r2SCAN+U run on Ba2MnGe2O7 (P-421m), at 300 K finished: lattice thermal conductivity = 1.8 W/mK, phonon thermal conductivity of the isotopically pure crystal = 1.8 W/mK, lattice thermal conductivity including grain-boundary scattering (100 nm grains) = 1.4 W/mK, lattice component of thermal diffusivity = 0.94 mm²/s, CV per unit volume = 1.95 MJ/(m³ K), heat-capacity-weighted anharmonic linewidth-to-frequency ratio in percent = 3.8